Computed values

SnSe (100) (Pnma)/trigonal SiO<sub>2</sub> (10-10) heterostructure by r2SCAN+rVV10 with HSE06 band edges => VBO (SnSe − SiO<sub>2</sub>) 4.12 eV, CBO (SnSe − SiO<sub>2</sub>) -2.77 eV